WSi (P-6m2, No. 187) by r2SCAN meta-GGA => unit cell volume (Z = 1) 29.66 Å³
HoNiPb<sub>5</sub> (Pmm2, No. 25) by r2SCAN meta-GGA => unit cell volume (Z = 11) 2087 Å³
Mg<sub>2</sub>TlGa (Fm-3m, No. 225) by DFT (PBEsol) => unit cell volume 340.2 Å³, number of atoms in the cell 16
W<sub>3</sub>MoN<sub>4</sub> (P-6m2, No. 187) by r2SCAN meta-GGA => unit cell volume 81.32 Å³, number of formula units Z 1
SnGeS2 (P4/nmm) by rev-vdW-DF2 => unit cell volume 188.2 Å³, number of atoms in the cell 8
Zr<sub>3</sub>NiC (Cmcm, No. 63) by r2SCAN meta-GGA => unit cell volume 335.0 Å³, number of formula units Z 4
Na<sub>3</sub>CaW<sub>4</sub>O<sub>7</sub>N<sub>5</sub> (P1, No. 1) by r2SCAN meta-GGA => unit cell volume 235.6 Å³, number of formula units Z 1
Hf<sub>2</sub>VSe<sub>4</sub>Te<sub>2</sub> (C2/m, No. 12) by rev-vdW-DF2 => unit cell volume 450.5 Å³, number of formula units Z 2
WNi4 (I4/m) by PET-OMAD-S (machine-learned potential) => unit cell volume 112.8 Å³, number of formula units Z 2
GaAl<sub>4</sub>Sb<sub>5</sub> (I-4, No. 82) by MACE-MPA-0 (machine-learned potential) => unit cell volume 597.9 Å³, number of formula units Z 2
TaIrGe (F-43m) by r2SCAN meta-GGA => unit cell volume 214.6 Å³, number of atoms in the cell 12
CdSnCl<sub>6</sub> (R-3, No. 148) by HSE06 hybrid DFT => unit cell volume (hexagonal axes) 616.4 Å³, number of atoms in the cell 24
La<sub>2</sub>PtSi<sub>6</sub> (Amm2, No. 38) by DFT (PBEsol) => unit cell volume 359.7 Å³, number of atoms in the cell 18
CsKGe<sub>2</sub>I<sub>6</sub> (R3, No. 146) by r²SCAN+rVV10 => unit cell volume (hexagonal axes) 1254 Å³, number of formula units Z 3
MgNi<sub>4</sub>S<sub>5</sub> (P-6m2, No. 187) by r²SCAN+rVV10 => unit cell volume 1163 Å³, number of formula units Z 8, volume per atom 14.54 Å³
Pd3CuAg2 (P-3m1) by SevenNet-0 (machine-learned potential) => unit cell volume 95.41 Å³, number of atoms in the cell 6